Simulation summary

r2SCAN gives Na2Cd(SO4)2 (sodium cadmium sulfate) (space group C2/c) an electron density of states mass of 0.57 m_e, an effective density of conduction states at 300 K of 1.1e+19 per cm³, a distance to the next conduction band of 1.29 eV, a hole mass of 3.4 m_e, a hole density of states mass of 5.4 m_e and an effective density of valence states at 300 K of 3.2e+20 per cm³.

r2SCAN+rVV10 gives C5H10N7NaO2(101) (space group P-1) (outermost layer H (out of NaH), subsurface O (out of H2O), 2 H (out of H2O), N, CN, Na (out of NaH) and N, from the bulk band edges) a surface ionization energy of 6.5 eV.

r2SCAN+rVV10 with HSE06 band edges gives a substitutional Br impurity at the Se site (BrSe) in BaSe2 (barium diselenide) (space group C2/c) (at the allowed chemical potentials that minimize its formation energy) a formation energy with Fermi level at valence band top (charge +1) of 0.12 eV and a formation energy with Fermi level at valence band top (charge -1) of 1.44 eV.

r2SCAN gives Nb3C (space group Pmmn) a bulk modulus of 206 GPa.

r2SCAN predicts that NiPd2Zn3 (space group P-3m1) has a reflectance (450 nm) of 53 %, a reflectance (550 nm) of 57 %, a reflectance (633 nm) of 56 % and a reflectance (650 nm) of 56 %.

PBEsol predicts that Zr2Sn (space group P6_3/mmc) has a volume of 21 Å³/atom.

PBEsol predicts that ordered NaBa0.5Sr0.5BO3 (space group Cm) (-2% (100) biaxial strain) has an energy relative to the unstrained cell of 5.186 meV/atom and a mean in-plane stress, positive in tension of -3.105 GPa.

r2SCAN gives Na2ZnSi2O6 (space group Fdd2) (for T = 600 K) a cubic forces at classical thermal displacements percent of harmonic of 23, a four phonon percent of heat carrying phonons scattering of 28 and a tunnelling percent of conductivity of 46.

TM gives In4Ga2P5As (space group P3m1) (uniaxial strain ε = +1.5% along [1-100]) a calculated band gap of 0.3 eV.

r2SCAN+rVV10 with HSE06 band edges gives a Cl monovacancy (VCl) in ordered Hg0.25Cd0.75Cl2 (space group R-3m) (site multiplicity 18, Wyckoff letter h, frac. coords 0.16 0.84 0.58) a zero phonon line (electron capture at charge 0) of 1.92 eV, a relaxation energy (electron capture at charge 0) of 1.65 eV, a mean phonon energy (electron capture at charge 0) of 12 meV, a lower bound on the Huang Rhys factor (electron capture at charge 0) of 139.6 and a classical barrier to nonradiative capture (electron capture at charge 0) of 0.01 eV.

SCAN gives Y3NiAl5 (space group P-62m) a volume of 20 Å³/atom.

r2SCAN + spin-orbit coupling predicts that Sr2YRuO6 (space group Fm-3m) has a magnetic anisotropy constant of 0.17 MJ/m³ and a magnetic anisotropy energy of 0.15 meV per magnetic atom.

r2SCAN + spin-orbit coupling gives ordered Mg0.2Hg0.8Se (space group I-4m2) (remark: The undoped crystal's own electrons and holes change the coefficient by 10 μV/K or more up to 10¹⁹ per cm³ at 300 K, up to 10²⁰ at 600 K and up to 10²⁰ at 900 K, and the second set's often at heavier doping and lower temperature too. Those values, of which some even have their sign reversed, hang on the gap, and on giving electrons and holes the same relaxation time. r2SCAN can close a real gap. HSE06 gives these bands a gap of 0.32 eV) a undoped Seebeck coefficient (a, 300 K) of -70 μV/K, a undoped Seebeck coefficient (a, 600 K) of -64 μV/K, a undoped Seebeck coefficient (a, 900 K) of -61 μV/K, a undoped Seebeck coefficient (c, 300 K) of -93 μV/K, a undoped Seebeck coefficient (c, 600 K) of -106 μV/K and a undoped Seebeck coefficient (c, 900 K) of -109 μV/K.

r2SCAN predicts that InAl7As5Sb3 (space group R3m) has a lowest optical phonon at the zone centre (negative if imaginary) of 29.43 cm⁻¹.

r2SCAN predicts that V2MoO8 (space group Cmm2) (uniaxial strain ε = -0.75% along [010]) has a lowest optical phonon at the zone centre (negative if imaginary) of -153.8 cm⁻¹, a mean electronic relative permittivity of 5.582 and a long-wavelength refractive index (mean over directions) of 2.363.

r2SCAN+U predicts that CeO (cerium monoxide) (space group Fm-3m) has a unscreened plasma energy of free electrons of 5.33 eV, a lowest plasmon of 4.19 eV, a width of clear window above plasmon of 0.00 eV, a plasmonic quality −ε1/ε2 at 633 nm of 0.85, a sunlight absorbed by an opaque piece of 35 % and a daylight through a 10 nm film of 48 %.

r2SCAN predicts that Zr7Co2Pt2 (space group Imm2) has an absorption of a small sphere in water (400 to 700 nm) of 14 μm²/μm³ and an absorption of a small sphere in water (700 to 1350 nm) of 4.3 μm²/μm³.

r2SCAN predicts that LaPdBeN (space group P4/nmm) has a resistivity times mean free path along worst axis of 21.0 ×10⁻¹⁶ Ω m².

r2SCAN gives Fe6Ge5 (space group C2/m) (for T = 600 K) a frequency below which heat is carried in 100 nm grains (50%) of 63 cm-1 and a frequency below which heat is carried in 100 nm grains (90%) of 185 cm-1.

r2SCAN gives Pt5Bi2 (space group C2/c) a volume of 20 Å³/atom.

LDA gives In2GaTe2Se (space group P-3m1) (+3% (11-20) biaxial strain) (remark: doubtful) a density of states within about 0.2 eV of the Fermi level of 0.414 states/eV per atom.

r2SCAN gives Sr2Cu4GeSb3 (space group P-4m2) an interband ε2 (3 eV) of 16 and an interband ε2 (5 eV) of 7.3.

r2SCAN gives Sr2Ca4As3F2 (space group I4/mmm) a states at the Fermi level of 0.30 per eV per atom.

LDA predicts that YBiO4 (space group I4_1/amd) (remark: doubtful: it includes the strain energy of another functional's geometry) has a formation energy of -2.1 eV/atom.